DFT results

Compound	Space group	Functional	Remark	Result
SrCaGaGeN	P21/m	r2SCAN + SOC	The undoped crystal's own electrons and holes change the coefficient by 10 μV/K or more up to 10¹⁸ per cm³ at 300 K, up to 10¹⁹ at 600 K and up to 10²⁰ at 900 K, and the second set's often at heavier doping and lower temperature too. Those values hang on the gap, and on giving electrons and holes the same relaxation time. r2SCAN usually makes a gap too narrow. HSE06 gives these bands a gap of 0.49 eV	ni(300 K) 5.3e+17 cm⁻³; ni(600 K) 9.7e+18 cm⁻³; ni(900 K) 3.4e+19 cm⁻³
MgSb4Se7	C2/m	HSE06 + SOC	-	ni(300 K) 4.3e+13 cm⁻³; ni(600 K) 6.9e+16 cm⁻³; ni(900 K) 1.2e+18 cm⁻³
La2Ni5C3	P4/mbm	r2SCAN + SOC	The undoped crystal's own electrons and holes change the coefficient by 10 μV/K or more up to 10²¹ per cm³ at 300 K, up to 10²¹ at 600 K and up to 10²¹ at 900 K, and the second set's often at heavier doping and lower temperature too. Those values hang on the overlap, and on giving electrons and holes the same relaxation time. r2SCAN can close a real gap	ni(300 K) 3.6e+20 cm⁻³; ni(600 K) 6.6e+20 cm⁻³; ni(900 K) 1e+21 cm⁻³
TiSe5	Cmcm	r2SCAN + SOC	The undoped crystal's own electrons and holes change the coefficient by 10 μV/K or more up to 10¹⁹ per cm³ at 300 K, up to 10¹⁹ at 600 K and up to 10²⁰ at 900 K, and the second set's often at heavier doping and lower temperature too. Those values, of which some even have their sign reversed, hang on the gap, and on giving electrons and holes the same relaxation time. r2SCAN usually makes a gap too narrow	ni(300 K) 1.9e+18 cm⁻³; ni(600 K) 1.7e+19 cm⁻³; ni(900 K) 4.7e+19 cm⁻³
AuCoS2	R-3m	HSE06 + SOC	-	ni(600 K) 8.8e+14 cm⁻³; ni(900 K) 8.7e+16 cm⁻³
ordered Cd0.5Zn0.5Te	I-42d	r2SCAN + SOC	-	ni(900 K) 8e+15 cm⁻³
ordered YAgTe0.5Se1.5	Cm	HSE06 + SOC	-	ni(900 K) 4e+15 cm⁻³
MoSeS	P-3m1	r2SCAN + SOC	The undoped crystal's own electrons and holes change the coefficient by 10 μV/K or more up to 10¹⁹ per cm³ at 900 K, and the second set's often at heavier doping and lower temperature too. Those values hang on the gap, and on giving electrons and holes the same relaxation time. r2SCAN usually makes a gap too narrow. HSE06 gives these bands a gap of 1.26 eV	ni(600 K) 4.1e+16 cm⁻³; ni(900 K) 1.2e+18 cm⁻³
TiGeTe6	C2/m	r2SCAN + SOC	The undoped crystal's own electrons and holes change the coefficient by 10 μV/K or more up to 10¹⁹ per cm³ at 600 K and up to 10²⁰ at 900 K, and the second set's often at heavier doping and lower temperature too. Those values, of which some even have their sign reversed, hang on the gap, and on giving electrons and holes the same relaxation time. r2SCAN usually makes a gap too narrow. HSE06 gives these bands a gap of 0.48 eV	ni(300 K) 3.8e+16 cm⁻³; ni(600 K) 3.7e+18 cm⁻³; ni(900 K) 2.5e+19 cm⁻³
SnGaAgTe4	I-4	r2SCAN + SOC	The undoped crystal's own electrons and holes change the coefficient by 10 μV/K or more up to 10¹⁹ per cm³ at 900 K, and the second set's often at heavier doping and lower temperature too. Those values hang on the gap, and on giving electrons and holes the same relaxation time. r2SCAN usually makes a gap too narrow. HSE06 gives these bands a gap of 0.96 eV	ni(300 K) 5.1e+13 cm⁻³; ni(600 K) 6.5e+16 cm⁻³; ni(900 K) 1.2e+18 cm⁻³
SnScAgS4	Imma	r2SCAN + SOC	The undoped crystal's own electrons and holes change the coefficient by 10 μV/K or more up to 10¹⁹ per cm³ at 600 K and up to 10²⁰ at 900 K, and the second set's often at heavier doping and lower temperature too. Those values, of which some even have their sign reversed, hang on the gap, and on giving electrons and holes the same relaxation time. r2SCAN usually makes a gap too narrow. HSE06 gives these bands a gap of 0.92 eV	ni(300 K) 9.9e+15 cm⁻³; ni(600 K) 1.1e+18 cm⁻³; ni(900 K) 8e+18 cm⁻³
SmCuPb	P63mc	DFT-HSE06	-	ni(300 K) 3.6e+20 cm⁻³; ni(600 K) 3.8e+20 cm⁻³; ni(900 K) 4.2e+20 cm⁻³
RuB2	Pmmn	HSE06 + SOC	-	ni(300 K) 2.7e+21 cm⁻³; ni(600 K) 2.8e+21 cm⁻³; ni(900 K) 2.8e+21 cm⁻³
TaRhSi	Pnma	HSE06 + SOC	-	ni(300 K) 5e+20 cm⁻³; ni(600 K) 5.8e+20 cm⁻³; ni(900 K) 7e+20 cm⁻³
chalcopyrite SnCdAs2	-	HSE06 + SOC	-	ni(300 K) 5.4e+15 cm⁻³; ni(600 K) 2.4e+17 cm⁻³; ni(900 K) 1.2e+18 cm⁻³
SnInRh3Se2	R-3m	r2SCAN + SOC	The undoped crystal's own electrons and holes change the coefficient by 10 μV/K or more up to 10²⁰ per cm³ at 300 K, up to 10²¹ at 600 K and up to 10²¹ at 900 K, and the second set's often at heavier doping and lower temperature too. Those values, of which some even have their sign reversed, hang on the overlap, and on giving electrons and holes the same relaxation time. r2SCAN can close a real gap. HSE06 gives these bands no gap	ni(300 K) 5.6e+20 cm⁻³; ni(600 K) 6.5e+20 cm⁻³; ni(900 K) 8.2e+20 cm⁻³